Computed values

DFT-r2SCAN predicts that ScSnTe (P4/nmm, tetragonal) has a lowest optical phonon at the zone centre (negative if imaginary) of 38.10 cm⁻¹.